First-principles data

[DFT (r2SCAN)] La2Rh3AlSi4 (P-4m2, #115): shear modulus μ = 48.7 GPa, modulus of elasticity = 131 GPa, Poisson's ratio σ = 0.34, crystallographic density Dx = 6.71 g/cm3, bulk modulus under hydrostatic loading = 136 GPa, A^U = 0.66
[DFT (r2SCAN)] Li2ZnSiTe4 (I-42m, #121): net magnetic moment μ = 0.00 Bohr magnetons per atom
[hybrid DFT (HSE06)] Ba3RuN3 (Cmcm, #63): theoretical direct band gap = 0.33 eV
[DFT (r2SCAN)] La5Zn2Al (I4/mcm, #140): ωp = 2.28 eV, square root of the mean-square Fermi velocity = 2.36 ×10⁵ m/s, resistivity–mean free path product (ρλ) = 24.4 ×10⁻¹⁶ Ω m², minimum plasma frequency = 2.22 eV, largest principal value of ωp = 2.41 eV, ρ0λ along the best axis = 22.3 ×10⁻¹⁶ Ω m²